First-principles data

1T-ZrS2 (P-3m1, #164), interstitial S (S_{i})
functional: HSE06 hybrid DFT
transition level above valence band (+2/0): 0.48 eV
transition level below conduction band (+2/0): 1.19 eV

(10-10)-oriented Zr6PdTe2 surface (P-62m, #189), 20.0 Å thick film
functional: r2SCAN meta-GGA
density of states within about 0.2 eV of the Fermi level: 0.853 states/eV per atom

Zr9N10 (P63/mmc, #194)
functional: DFT (PBEsol)
shear modulus: 126 GPa
Young's modulus: 323 GPa

Sr2IrPdN (P4/mmm, #123)
functional: r2SCAN meta-GGA
field gradient Vzz (Sr): -7.63 ×10²¹ V/m²
field gradient's asymmetry (Sr): 0.01
quadrupole coupling size (Sr): 56.3 MHz
highest NQR line (Sr): 9.38 MHz
field gradient Vzz (N): -4.59 ×10²¹ V/m²
field gradient's asymmetry (N): 0.00